First-principles data

Calculations on Sr₂Cu₂AsP (P6̄m2) with r2SCAN yield a threshold photon energy ħω_ib for interband absorption of 1.48 eV, a solar absorptance at zero transmittance of 62 %, a visible transmittance T_vis at a film thickness of 10 nm of 24 %, a bandwidth of hyperbolic dispersion of 0.00 eV and an absorptive part ε2 of the interband dielectric function averaged from 800 to 2500 nm of 0.32.
Calculations on HfZnAl (Cmmm) with r2SCAN yield a net magnetization of 0.00 Bohr magnetons per atom.